First-principles data

## Ba3Si2As4 (C2/c)
HSE results
net magnetic moment: 0.00 μB per formula unit

## rhombohedral Hf3Co7B2 (R-3m, #166)
GGA-PBE results
net magnetic moment: 0.00 μB per formula unit

## rhombohedral La2Mn2Co15 (R-3m, #166)
r²SCAN results
net moment: 31.56 μB/formula unit

## Cr2Pt2AgAu3 (Fmmm)
GGA-PBEsol results
remark: another spin order may be lower
magnetic moment: 8.10 μB/formula unit

## monoclinic KNiCr4S8 (C2/m, #12)
r²SCAN results
remark: the magnetic order is undecided
total spin moment: 0.00 μB per formula unit

## Cd3Se2S (Cmc21)
r²SCAN results
net magnetic moment: 0.00 μB/formula unit

## L-SbOF
r²SCAN+D3 results
net moment per formula unit: 0.00 μB

## Rb2BaUSe4 (P2/m)
r²SCAN+rVV10 results
magnetic moment per formula unit: 2.0 μB

## tetragonal Ni2RhAl (P4/mmm, #123)
GGA-PBEsol results
remark: another spin order may be lower
total spin moment: 0.55 μB/formula unit

## Zn2HfO4 (Pbca)
r²SCAN results
total magnetic moment: 0.00 μB/formula unit

## monoclinic SrPtCoAs2 (P21/c, #14)
GGA-PBE results
magnetic moment: 0.02 μB/formula unit

## Zr2AlN (Cmcm)
r²SCAN results
net moment per formula unit: 0.00 μB

## WVO4 (Pnc2)
SCAN results
total spin moment per formula unit: 2.83 μB

## L10 NiFe
GGA-PBE results
total spin moment per formula unit: 3.15 μB

## hexagonal FeRhO3 (P63/mmc, #194)
r²SCAN+U results
remark: the magnetic order is undecided
total spin moment per formula unit: 1.67 μB

## hexagonal CaFe2Al9 (P6/mmm, #191)
r²SCAN results
total spin moment: 0.00 μB/formula unit